crystal & space group & functional & result \\
\hline
NaNiIO6 & P312 & DFT (r2SCAN) & electron Frohlich coupling 2.99; electron polaron binding 168 meV; electron polaron mass 7.1 m_e; hole Frohlich coupling 3.37; hole polaron binding 190 meV; hole polaron mass 10 m_e \\
triclinic Ba$_2$B$_2$O$_5$ & P$\bar{1}$, triclinic & DFT (r2SCAN) & electron Frohlich coupling 3.23; electron polaron binding 157 meV; electron polaron mass 1.1 m_e; mean longitudinal polar phonon 46 meV \\
orthorhombic ordered Sn$_{0.75}$Ge$_{0.25}$O$_2$ & Immm, orthorhombic & DFT (r2SCAN) & electron Frohlich coupling 1.05; electron polaron binding 78 meV; electron polaron mass 0.27 m_e; hole Frohlich coupling 2.70; hole polaron binding 206 meV; hole polaron mass 2.6 m_e \\
SrMoO4 & Cmcm & DFT (r2SCAN) & electron Frohlich coupling 4.18; electron polaron binding 204 meV; electron polaron mass 4.4 m_e; hole Frohlich coupling 7.40; mean longitudinal polar phonon 46 meV \\
monoclinic Ga$_4$SnO$_8$ & C2/m, monoclinic & DFT (r2SCAN) & electron Frohlich coupling 1.26; electron polaron binding 93 meV; electron polaron mass 0.35 m_e; hole Frohlich coupling 5.41; hole polaron binding 427 meV; mean longitudinal polar phonon 73 meV \\
trigonal MgPtTeO$_6$ & P$\bar{3}$1c, trigonal & DFT (r2SCAN) & electron Frohlich coupling 2.02; electron polaron binding 133 meV; electron polaron mass 1.9 m_e; mean longitudinal polar phonon 64 meV \\
orthorhombic SrCaPb & Pnma, orthorhombic & DFT (r2SCAN) & electron Frohlich coupling 0.505; electron polaron binding 7.2 meV; hole Frohlich coupling 0.584; hole polaron binding 8.3 meV; mean longitudinal polar phonon 14 meV \\
half-Heusler TiNiSn & - & DFT (r2SCAN) & electron Frohlich coupling 0.215; electron polaron binding 7.7 meV; electron polaron mass 0.86 m_e; hole Frohlich coupling 0.279; hole polaron binding 10 meV \\
Y3InO6 & Cmc21 & DFT (r2SCAN) & electron Frohlich coupling 1.91; electron polaron binding 122 meV; electron polaron mass 0.71 m_e; hole Frohlich coupling 5.36; mean longitudinal polar phonon 62 meV \\
orthorhombic SrAl$_2$Se$_4$ & Cccm, orthorhombic & r2SCAN+rVV10 and r2SCAN & electron Frohlich coupling 1.51; electron polaron binding 43 meV; electron polaron mass 0.75 m_e; mean longitudinal polar phonon 28 meV \\
zinc-blende ZnTe & - & r2SCAN+rVV10 and r2SCAN & electron Frohlich coupling 0.237; electron polaron binding 6.1 meV; electron polaron mass 0.12 m_e; hole Frohlich coupling 0.494; hole polaron binding 13 meV; hole polaron mass 0.57 m_e \\
ZrS3 & P21/m & r2SCAN+rVV10 and r2SCAN & electron Frohlich coupling 0.720; electron polaron binding 28 meV; electron polaron mass 0.97 m_e; hole Frohlich coupling 0.694; hole polaron binding 27 meV; hole polaron mass 0.91 m_e \\
orthorhombic Hg$_2$ZnS$_3$ & Cmc2$_1$, orthorhombic & DFT (r2SCAN) & electron Frohlich coupling 0.443; electron polaron binding 12 meV; electron polaron mass 0.088 m_e; hole Frohlich coupling 1.21; hole polaron binding 33 meV; mean longitudinal polar phonon 27 meV \\
triclinic C$_2$H$_{10}$N$_2$Nd$_2$O$_{16}$S$_4$ & P$\bar{1}$, triclinic & r2SCAN+rVV10 and r2SCAN & electron Frohlich coupling 8.49; hole Frohlich coupling 13.6; mean longitudinal polar phonon 52 meV \\
tetragonal SrWO$_4$ & P4/nbm, tetragonal & DFT (r2SCAN) & electron Frohlich coupling 3.93; electron polaron binding 197 meV; electron polaron mass 3.5 m_e; hole Frohlich coupling 6.86; mean longitudinal polar phonon 47 meV \\
triclinic CaNbO$_4$ & P$\bar{1}$, triclinic & DFT (r2SCAN) & electron Frohlich coupling 4.03; electron polaron binding 306 meV; electron polaron mass 7.2 m_e; mean longitudinal polar phonon 72 meV \\